DFT results

- GaB4N3P2 in Imm2: MS0 cell volume V 186.4 Å³, number of atoms in the cell 20, volume per atom 9.322 Å³
- Ta2HfMoP4 in Pmm2: MACE-MPA-0 (machine-learned potential) cell volume V (8 atoms) 123.0 Å³
- A15 Nb3Os in Pm-3n: DFT (r2SCAN) cell volume V 136.3 Å³, number of atoms in the cell 8
- Na2ZnSiSe4 in I-4: DFT (r2SCAN) cell volume V 409.9 Å³, number of formula units Z 2
- SrCa2F6 (strontium calcium fluoride) in P-31m: hybrid DFT (HSE06) cell volume V (9 atoms) 153.7 Å³
- Mn2OF2 in C2/c: r²SCAN+U cell volume V 251.6 Å³, number of formula units Z 4
- Fe5Pb intermetallic in Cmmm: DFT (r2SCAN) cell volume V (12 atoms) 167.3 Å³
- Ta3Ru intermetallic in P4/mmm: DFT (r2SCAN) cell volume V 67.20 Å³, number of formula units Z 1
- K2GeF6 in P63mc: DFT (r2SCAN) cell volume V 260.5 Å³, number of atoms in the cell 18
- ZrPt8 intermetallic in C2/m: GFN1-xTB (tight binding) cell volume V 324.2 Å³, number of formula units Z 2
- TiAlO3 (titanium aluminum oxide) in R-3: DFT (r2SCAN) cell volume V (hexagonal axes, Z = 6) 285.5 Å³
- H5BNCl in Cmc21: r²SCAN+rVV10 cell volume V 311.7 Å³, number of formula units Z 4
- In3Sn2PbSb3 (indium tin lead antimonide) in R3: r²SCAN-L cell volume V (hexagonal axes) 818.4 Å³, number of formula units Z 3, volume per atom 30.31 Å³
- Ag10Si3S11 in P-1: DFT (r2SCAN) cell volume V (Z = 2) 983.0 Å³
- Pb5STe4 in I4/mmm: GFN1-xTB (tight binding) cell volume V (20 atoms) 574.1 Å³
- La2Ag2Mn3O10 (lanthanum silver manganese oxide) in I4/mmm: PBE+U cell volume V (34 atoms) 413.4 Å³